Crystal & Symmetry & Theory & Result \\
\hline
HBr & Pnma & r2SCAN+D4 & cell volume (Z = 4) 180.6 Å³; volume per atom 22.57 Å³ \\
ordered Cs$_{0.5}$K$_{0.5}$NaSe & P4mm & r2SCAN & unit cell volume 189.6 Å³; number of atoms in the cell 6 \\
C$_{10}$H$_{16}$MgO$_{14}$ & P2/m & r2SCAN+rVV10 & volume of the unit cell 359.2 Å³; number of atoms in the cell 41; volume per atom 8.760 Å³ \\
Hf$_2$TiSiO$_8$ & I$\bar{4}$m2 & LDA & volume of the conventional unit cell (24 atoms) 263.0 Å³; volume per atom 10.96 Å³ \\
NiGeO$_3$ & Cmcm & PBEsol & cell volume V (Z = 4) 189.4 Å³ \\
Fe$_2$In intermetallic & P$\bar{3}$m1 & PBEsol & unit-cell volume 42.06 Å³; number of atoms in the cell 3; volume per atom 14.02 Å³ \\
MnRuP & Pnma & r2SCAN & unit cell volume 161.9 Å³; number of formula units Z 4 \\
TaNi2Si2 & I4/mmm & HSE06 & unit cell volume (10 atoms) 125.6 Å³ \\
KY(TeO3)2 & Pnma & PBEsol & unit cell volume (40 atoms) 687.2 Å³ \\
Ca$_4$AuCu intermetallic & I422 & PET-MAD-S 1.6 (machine-learned potential) & unit cell volume 346.4 Å³; number of atoms in the cell 12; volume per atom 28.86 Å³ \\
LaInC (lanthanum indium carbide) & P4/nmm & r2SCAN & unit-cell volume 147.9 Å³; number of atoms in the cell 6; volume per atom 24.65 Å³ \\
Sn$_7$S$_2$Se$_5$ & C2/m & PBE & unit-cell volume 774.7 Å³; number of formula units Z 2; volume per atom 27.67 Å³ \\
PbTiO$_3$ (lead titanium oxide) & I4/mcm & PBE & unit cell volume 249.5 Å³; number of formula units Z 4 \\
Zn$_5$Al$_4$S$_{11}$ (zinc aluminum sulfide) & P1 & r2SCAN & unit cell volume (20 atoms) 410.2 Å³ \\
ordered Cd$_{0.6}$Mg$_{0.4}$S$_{0.8}$Se$_{0.2}$ & R3m & HSE06 & cell volume (hexagonal axes, 30 atoms) 750.8 Å³; volume per atom 25.03 Å³ \\
Mn$_4$Fe$_2$AlPb intermetallic & I4/mmm & PBEsol & conventional cell volume 206.9 Å³; number of formula units Z 2 \\
InGaAlP$_3$ (indium gallium aluminum phosphide) & Cm & SevenNet-0 (machine-learned potential) & volume of the unit cell (Z = 2) 270.0 Å³; volume per atom 22.50 Å³ \\
LaRhGe3 & I4mm & PBEsol & cell volume V 193.9 Å³; number of atoms in the cell 10 \\
NiAs-type AlP & P63/mmc & r2SCAN & conventional cell volume (4 atoms) 63.94 Å³; volume per atom 15.98 Å³ \\
Ti$_3$Sn intermetallic & Pm$\bar{3}$m & PBEsol & cell volume 69.57 Å³; number of formula units Z 1 \\
Tl$_2$TeCl$_2$Br$_4$ & I4/m & HSE06 & volume of the unit cell (Z = 2) 608.8 Å³; volume per atom 33.82 Å³ \\
YZrFe2CGe2 & Cm & PBEsol & unit cell volume 206.3 Å³; number of formula units Z 2 \\
Pd$_3$Bi intermetallic & I4/mmm & r2SCAN & unit cell volume 138.4 Å³; number of atoms in the cell 8; volume per atom 17.30 Å³ \\
CsLiTlBr$_3$ (cesium lithium thallium bromide) & P2$_1$/m & r2SCAN+rVV10 & unit cell volume (12 atoms) 460.4 Å³ \\
ZnCrF$_5$ (zinc chromium fluoride) & C2/c & r2SCAN+U & unit cell volume 339.6 Å³; number of atoms in the cell 28; volume per atom 12.13 Å³ \\
Bi4GeTe7 & P-3m1 & HSEsol & unit cell volume (12 atoms) 390.2 Å³ \\
SnSeCl & P$\bar{1}$ & r2SCAN+rVV10 & volume of the unit cell (Z = 4) 378.1 Å³ \\
MnFeNi & I4mm & MEAM (force field) & volume of the conventional unit cell (Z = 2) 70.64 Å³ \\
HfBeB2 & Pnma & r2SCAN & unit cell volume (16 atoms) 159.2 Å³ \\
WPt3 & Pm-3n & HSE06 & unit cell volume 123.8 Å³; number of formula units Z 2 \\
Ti2Pt3Se10 & P-3m1 & PBE+D3(BJ) & unit cell volume 308.5 Å³; number of formula units Z 1; volume per atom 20.57 Å³ \\
Hg$_2$PCl & P3m1 & PBEsol & cell volume V (4 atoms) 111.7 Å³; volume per atom 27.94 Å³ \\